DFT results

Ba2Pb2Hf3ZrO12 (P-4m2) was studied in r2SCAN, where its volume of the unit cell equals 288.3 Å³ and its number of atoms in the cell equals 20. Within LDA, rock-salt CsF (Fm-3m) is found to have a volume of the unit cell (Z = 4) of 197.8 Å³. YLuSi2O7 (C2) was studied in MACE-MPA-0+D3(BJ) (machine-learned potential), where its volume of the unit cell (22 atoms) equals 282.4 Å³. Within PBEsol, Sr3HfMn2O9 (#164) is found to have a volume of the unit cell of 174.3 Å³ and a number of formula units Z of 1. TlCuSe (P4/nmm) was studied in vdW-DF3-opt2, where its volume of the unit cell (6 atoms) equals 135.8 Å³ and its volume per atom equals 22.63 Å³. Within PBE, 211 MAX phase Ti2AlC is found to have a volume of the unit cell (8 atoms) of 111.9 Å³. Pb3SnSe4 (#139) was studied in PBEsol, where its volume of the unit cell equals 446.7 Å³ and its number of atoms in the cell equals 16. Within HSE06, galena (lead sulphide) is found to have a volume of the unit cell of 212.2 Å³ and a number of formula units Z of 4.